Simulation summary

Calculations on tetragonal AgPt$_{4}$Pd$_{4}$ [I4/mmm, no. 139] with r2SCAN yield an energy above the convex hull of 31 meV/atom, an E$_{coh}$ per atom of 4.68 eV atom⁻¹, a total density of states (TDOS) at E$_{F}$ of 1.40 per eV per atom, a bare Sommerfeld coefficient of 29.70 mJ/(mol K²), a density of 15.88 g/cc and an energy of formation including the spin-orbit interaction of -0.023 eV atom⁻¹.
With PBEsol+DMFT, we obtain for AlNiCu [P4mm] an electronic heat capacity coefficient of 5.247 mJ/(mol K²).
With r2SCAN, we obtain for K2PdH4 [I4/mmm] a C$_{V}$,m at 50 K of 41.3 J/(mol K), a C$_{V}$,m at 100 K of 65.1 J/(mol K), a C$_{V}$,m at 200 K of 87.5 J/(mol K), a C$_{V}$,m at 298 K of 104.3 J/(mol K), a C$_{V}$,m at 600 K of 137.2 J/(mol K) and a C$_{V}$,m at 1000 K of 156.8 J/(mol K).
Calculations on Ba2TiO4 [P21/c] with r2SCAN yield a C$_{V}$,m at 50 K of 42.7 J/(mol K), a C$_{V}$,m at 100 K of 84.7 J/(mol K), a C$_{V}$,m at 200 K of 124.6 J/(mol K), a C$_{V}$,m at 298 K of 143.5 J/(mol K), a C$_{V}$,m at 600 K of 164.5 J/(mol K) and a C$_{V}$,m at 1000 K of 170.8 J/(mol K). Experiment gives it a heat capacity of 145.59 J/(mol K) (298 K).